Calculated properties

Crystal	Space group	Functional	Discrepancy in energy of formation between the random-phase approximation and the exchange-correlation functional [eV/atom]
Ba2Pd3Ge	R-3m, #166	derived from VASP (r²SCAN-L) and from the RPA on formation and cohesion (on r²SCAN's orbitals)	0.02